Simulation summary

With HSE06, we obtain for cesium tetrabromopalladate (space group P4/mmm) a calculated Eg of 2.8 eV.

With GW (G₀W₀@PBEsol), we obtain for zinc-blende SiGe ((001) plane strained biaxially by +1%, remaining dimensions unchanged) a calculated Eg of 0.9 eV. Experiment gives Si0.5Ge0.5 (alloy, amorphous) an optical gap of 1.45 eV (film, hydrogenated a-Si,Ge:H, about 50 at.% Ge, glow discharge, Tauc plot).

Calculations on a free-standing 2D crystal of SnZrS4 (space group P2/m) (3-layer slab) with HSE06 yield a calculated Eg of 1.1 eV.

Calculations on SnRbCsClF3 (space group Pnma) with HSE06 yield a calculated Eg of 3.1 eV.